DFT results

We ran r2SCAN with spin–orbit coupling on holes in Ge2TeSe (Pm) (remark: The undoped crystal's own electrons and holes change the coefficient by 10 μV/K or more up to 10¹⁸ per cm³ at 300 K, up to 10¹⁹ at 600 K and up to 10²⁰ at 900 K, and the second set's often at heavier doping and lower temperature too. Those values hang on the gap, and on giving electrons and holes the same relaxation time. r2SCAN usually makes a gap too narrow. HSE06 gives these bands a gap of 0.11 eV) and found that its (S²σ/τ)_max at T = 300 K subject to abs(S) ≥ 100 μV/K is 13 ×10¹⁰ W/(m K² s). We ran r2SCAN with spin–orbit coupling on electrons in tetragonal lanthanum silver oxysulfide (LaAgOS) (P4/nmm) and found that its maximum S²σ/τ at 300 K is 2.4 ×10¹⁰ W/(m K² s), its maximum S²σ/τ at 600 K is 6.2 ×10¹⁰ W/(m K² s) and its maximum S²σ/τ at 900 K is 9.9 ×10¹⁰ W/(m K² s). We ran r2SCAN with spin–orbit coupling on holes in rhombohedral Na1 Nd1 Se2 (R-3m) and found that its maximum S²σ/τ at 300 K is 9.1 ×10¹⁰ W/(m K² s), its maximum S²σ/τ at 600 K is 22 ×10¹⁰ W/(m K² s) and its maximum S²σ/τ at 900 K is 36 ×10¹⁰ W/(m K² s). When electrons in orthorhombic Ag1 F5 Zr1 (Immm) is calculated with r2SCAN with spin–orbit coupling, the maximum S²σ/τ at 300 K is 7.8 ×10¹⁰ W/(m K² s), the maximum S²σ/τ at 600 K is 24 ×10¹⁰ W/(m K² s) and the maximum S²σ/τ at 900 K is 43 ×10¹⁰ W/(m K² s). We ran r2SCAN with spin–orbit coupling on holes in monoclinic B2 O5 Th1 (C2/c) and found that its maximum S²σ/τ at 300 K is 28 ×10¹⁰ W/(m K² s) and its maximum S²σ/τ at 600 K is 46 ×10¹⁰ W/(m K² s). We ran r2SCAN with spin–orbit coupling on electrons in post-aragonite strontium carbonate and found that its maximum S²σ/τ at 300 K is 37 ×10¹⁰ W/(m K² s), its maximum S²σ/τ at 600 K is 60 ×10¹⁰ W/(m K² s) and its maximum S²σ/τ at 900 K is 70 ×10¹⁰ W/(m K² s). When holes in tetragonal Se4 Sn1 Sr3 (P4/mmm) is calculated with r2SCAN with spin–orbit coupling (remark: The undoped crystal's own electrons and holes change the coefficient by 10 μV/K or more up to 10¹⁸ per cm³ at 900 K, and the second set's often at heavier doping and lower temperature too. Those values hang on the gap, and on giving electrons and holes the same relaxation time. r2SCAN usually makes a gap too narrow. HSE06 gives these bands a gap of 0.96 eV), the (S²σ/τ)_max at T = 900 K subject to abs(S) ≥ 100 μV/K is 22 ×10¹⁰ W/(m K² s). When electrons in orthorhombic Ba3 Ge2 Mg1 (Ibam) is calculated with r2SCAN with spin–orbit coupling (remark: The undoped crystal's own electrons and holes change the coefficient by 10 μV/K or more up to 10¹⁹ per cm³ at 600 K and up to 10²⁰ at 900 K, and the second set's often at heavier doping and lower temperature too. Those values hang on the gap, and on giving electrons and holes the same relaxation time. r2SCAN usually makes a gap too narrow. HSE06 gives these bands a gap of 0.46 eV), the (S²σ/τ)_max at T = 300 K subject to abs(S) ≥ 100 μV/K is 2.7 ×10¹⁰ W/(m K² s) and the (S²σ/τ)_max at T = 600 K subject to abs(S) ≥ 100 μV/K is 19 ×10¹⁰ W/(m K² s).